Calculated properties

GaAl2B2Sb5 [Imm2] by HSE12 => calculated bandgap energy 0.81 eV
TaPd₅Te₂ [I4/mmm, No. 139] by r²SCAN => K_0 43 GPa
Pt₃Si₄ [C2/m, No. 12] by r²SCAN => calculated E_gap with SO coupling 0.00 eV
Pt4AgB [C2/c] by r²SCAN => nearest-neighbour Pt–B distance 2.09 Å, nearest-neighbour Pt–Ag distance 2.82 Å
K3NpF8 [I4/mmm] by r²SCAN+U => nearest-neighbour Np–F distance 2.19 Å, nearest-neighbour K–F distance 2.68 Å
La₆PdAu₂N [P2₁/c, No. 14] by r²SCAN => mean net atomic charge of La from Bader analysis 1.22 e, mean net atomic charge of Pd from Bader analysis -1.55 e, mean net atomic charge of Au from Bader analysis -1.96 e, mean net atomic charge of N from Bader analysis -1.85 e
Ca₃Rh₂Zn₄ [C2/m, No. 12] by r²SCAN => mean net atomic charge of Ca from Bader analysis 1.36 e, mean net atomic charge of Rh from Bader analysis -1.21 e, mean net atomic charge of Zn from Bader analysis -0.41 e
double perovskite Ba₂YSbO₆ [Fm-3m, No. 225], barium monovacancy by r²SCAN with HSE06 band edges (remark: further charges may be stable) => number of singly occupied orbitals in the -1 charge state 1, number of singly occupied orbitals in the -2 charge state 0.00
PbTi3O7 [P21/m] by r²SCAN => average on-site harmonic force constant for lead 99 N/m, average on-site harmonic force constant for titanium 341 N/m, average on-site harmonic force constant for oxygen 197 N/m
CsYCoS₃ [Cmcm, No. 63] by r²SCAN+rVV10 => nearest-neighbour Co–S distance 2.28 Å, nearest-neighbour Y–S distance 2.72 Å, nearest-neighbour Cs–S distance 3.50 Å
Ba₃Pd [Imm2, No. 44] by r²SCAN+rVV10 => average volume per atom 47.5 Å3/atom
V₁₁Cr [Cmmm, No. 65] by r²SCAN => average volume per atom 13.2 Å3/atom
zinc-blende GaAs [F-43m], Si on Ga's site next to Te on As's site by HSE06 => metastable transition level ε(0/+) measured from the VBM 0.87 eV, metastable transition level ε(0/+) measured down from the CBM 0.48 eV
K2TcN3 [Cmcm] by r²SCAN => nearest-neighbour Tc–N distance 1.73 Å, nearest-neighbour K–N distance 2.75 Å
Pd6Ga8Al [R-3], (0001) surface, 10.3 Å film by HSE06 (remark: doubtful) => electronic DOS in a window of about ±0.2 eV centered on the Fermi energy 0.303 states/eV per atom
Zn₂MoO₄(TeO₃) [P2₁, No. 4], oxygen monovacancy, 2a site at (0.25, 0.99, 0.05) by DD-RSH-CAM (remark: further charges may be stable) => transition level ε(0/2+) measured from the VBM 3.68 eV, transition level ε(0/2+) measured down from the CBM 2.49 eV, transition level ε(2-/0) measured from the VBM 5.66 eV, transition level ε(2-/0) measured down from the CBM 0.50 eV
film of tetragonal Ga₂AsP(100) [zincblende (110)] on cubic Ge(110) by r²SCAN+rVV10 => work of separation 2.23 J/m², shortest interatomic distance across the interface 2.37 Å, interface dipole -0.0353 eV
film of cubic Mg₂Ge(110) on olivine-type BeAl₂O₄(010) by r²SCAN+rVV10 => work of separation 1.16 J/m², shortest interatomic distance across the interface 1.97 Å, interface dipole 0.335 eV
YZrSb [I4/mmm, No. 139], (110) face, top layer a half-occupied layer of Zr, then YSb by r²SCAN+rVV10 => vertical relaxation of surface zirconium (negative towards the centre of the slab) -0.21 Å
Ca₃Pd₅Al₂ [P4/mbm, No. 127] by r²SCAN => imaginary dielectric function ε_2 (interband only) at 3 eV 4.0, imaginary dielectric function ε_2 (interband only) at 5 eV 5.0
Na₂Sr₂Ag₁₅ [R-3m, No. 166] by PBEsol => shear modulus μ 28 GPa, modulus of elasticity in tension 75 GPa
Pd₄InSb₁₂ [Im-3, No. 204] by r²SCAN+rVV10 => formation energy -0.22 eV atom⁻¹
CrCl [I4/mmm] by HSE06 => calculated bandgap energy 0.05 eV
ordered Hf₀.₂₅Zr₀.₇₅O₂ [I-42m, No. 121], electron transport by r²SCAN + spin-orbit coupling => Seebeck coefficient (1e+18 cm⁻³ doping, 600 K) -602 μV K⁻¹, Seebeck coefficient (1e+19 cm⁻³ doping, 600 K) -405 μV K⁻¹, Seebeck coefficient (1e+20 cm⁻³ doping, 600 K) -221 μV K⁻¹, Seebeck coefficient (1e+21 cm⁻³ doping, 600 K) -120 μV K⁻¹
CsRbBrI [P4/mmm, No. 123], -1% [100] uniaxial strain by optB88-vdW => average volume per atom 50.0 Å3/atom
Ag₆InSb [Pmm2, No. 25] by r²SCAN => Bader volume averaged over Ag sites 18.2 Å³, Bader volume averaged over In sites 19.0 Å³, Bader volume averaged over Sb sites 22.9 Å³
BiMoN3 [Cmcm], -2% biaxial strain in the (001) plane by PBEsol => frequency of the lowest Γ-point optical mode (negative values denote imaginary frequencies) 57.11 cm⁻¹
Sr2Al2S5 [P41212], (100) surface by r²SCAN => surface ionisation energy 5.56 eV
Sn2S3Se [P-1], -2.4% biaxial strain in the (001) plane by rev-vdW-DF2 => average volume per atom 23.5 Å3/atom
CaCu₆Ga₂ [P4/mmm, No. 123] by r²SCAN => nearest-neighbour Cu–Ga distance 2.43 Å, closest Cu–Cu contact distance 2.47 Å, nearest-neighbour Ca–Ga distance 3.16 Å
CrPt₇ [I4/mmm, No. 139], +3% [001] uniaxial strain by r²SCAN => average strain perpendicular to the loading direction -1.032 %
LaY6Se8 [Fm-3m] by r²SCAN+rVV10 => average volume per atom 25.3 Å3/atom